Computed values

C4H7N3O2S (space group P2/c) by r²SCAN+rVV10 => energy offset between the first and second valence bands 0.00 eV
Ce8S17Ta (space group C2/m, monoclinic) by DFT-r2SCAN => average net Bader charge per Ce atom 1.97 e, average net Bader charge per Ta atom 2.26 e, average net Bader charge per S atom -1.06 e
Dy2MnNiO6 (space group P21/c, monoclinic), at 300 K by r²SCAN+U => a-axis lattice thermal conductivity 7.0 W/m-K, LTC along the b-axis 7.1 W/m-K, κL,c 7.3 W/m-K
O6SnTi2(11-22) slab (space group P-31m, trigonal) by r²SCAN+rVV10 => surface energy σ 1.40 J m-2
HfP2Yb (space group R-3m, rhombohedral) by DFT-HSE06 => calculated Eg^SOC 0.00 eV
CmO2 (space group Fm-3m) by DFT-r2SCAN => bare Drude plasma energy 2.60 eV, position of the lowest plasmon resonance 1.46 eV, transparency bandwidth above the plasmon resonance 0.16 eV, total solar absorptance of an opaque surface 67 %, luminous transmittance T_lum for a 10 nm thin film 73 %, mean imaginary part of the interband dielectric function from 800 to 2500 nm 3.5
InPtTm (space group P-62m, hexagonal) by DFT-r2SCAN => enthalpy of formation -1.14 eV/atom
CaHgSe2 (space group R-3m, rhombohedral) by DFT-HSE06 => calculated direct gap Eg^dir 1.70 eV
N2Nd4Te3 (space group Pnma, orthorhombic), at 600 K by r²SCAN+rVV10 => median mean free path Λ of thermal energy carriers 5.5 nm, median group velocity of heat-carrying phonons 1.8 km s⁻¹, median lifetime of heat-carrying phonons 3.4 ps
CrCu2F6 (space group Pnnm, orthorhombic) by r²SCAN+U => enthalpy of formation -2.22 eV/atom
amorphous Si51Al49 oxynitride with 21% N by DFT-r2SCAN (remark: a learned potential made the glass) => ΔEf -2.550 eV/atom
ClHNa2O (space group P4mm, tetragonal) by r²SCAN+D3(BJ) => volume per atom 14.9 Å³ per atom
In2S2SeSi (space group P-1, triclinic) by r²SCAN+rVV10 => hole mass mh at 13 degrees from [1−1−1] 0.56 m_0, hole mass mh at 12 degrees from [01−1] 0.78 m_0, hole mass mh at 15 degrees from [111] 2.4 m_0
La6O12W (space group R-3, rhombohedral), vacancy on the La sublattice (VLa) by r²SCAN with HSE06 band edges => emission bandwidth at 300 K for electron capture by a center of charge -2 0.57 eV
MnPt2O6 (space group P-31m) by r²SCAN+SOC => MCA constant 1.41 MJ/m³, anisotropy energy E_ani 0.80 meV per magnetic atom
ordered MgTe0.5Se0.5 (space group I-42d, tetragonal), vacancy on the Te sublattice (VTe) by r²SCAN+rVV10 with HSE06 band edges (remark: further charges may be stable) => E_ZPL (hole capture, initial charge 0) 1.66 eV, mean phonon energy of the q → q + 1 hole-capture transition with q = 0 23 meV, classical activation barrier to radiationless hole capture at a centre of charge 0 0.09 eV
CoFeIr2Mg2Ta2 (space group P-4m2, tetragonal) by DFT-r2SCAN => bare Drude plasma energy 3.38 eV, minimum unscreened plasma energy over polarizations 3.12 eV, position of the lowest plasmon resonance 16.31 eV, total solar absorptance of an opaque surface 49 %, luminous transmittance T_lum for a 10 nm thin film 22 %, hyperbolic bandwidth 0.00 eV
Cl8Ga2Sn (space group C2/m, monoclinic) by r²SCAN+rVV10 shifted to the HSE06 gap => nb(589 nm) 1.84, refractive index at 589 nm at 35° to the c axis 1.94, refractive index n at 21° from [100] (λ = 589 nm) 1.95
C6H15BrN3NaO3 (space group P31c) by r²SCAN+rVV10 => effective mass of electrons 0.58 m_0
Mg5Tl2 (space group Ibam, orthorhombic) by DFT-r2SCAN (remark: metallic, and in good metals electrons carry most of the heat) => bulk-to-shear modulus ratio 2.22, longitudinal wave speed cL 3.56 km s⁻¹, shear wave velocity 1.89 km s⁻¹, Debye-averaged speed of sound 2.11 km s⁻¹, θD 221 K, lower limit of lattice thermal conductivity 0.51 W/m-K; vs experimental value: Debye temperature 125 K (orthorhombic, resistivity)
La3Co4Ge4 (space group I-43m) by DFT-r2SCAN => volume per atom 18.7 Å³ per atom
ordered W0.5Mo0.5TeSe (space group P-6m2, hexagonal) by r²SCAN+rVV10 => average net Bader charge per W atom 0.69 e, average net Bader charge per Mo atom 1.10 e, average net Bader charge per Te atom -0.33 e, average net Bader charge per Se atom -0.56 e
AlIn5 (space group P4/mmm, tetragonal) by DFT-r2SCAN => In–Al nearest-neighbor distance 3.08 Å, distance between nearest indium atoms 3.23 Å
ordered MgIn0.5Ga0.5 (space group P4/mmm, tetragonal) by DFT-r2SCAN => volume per atom 20.6 Å³ per atom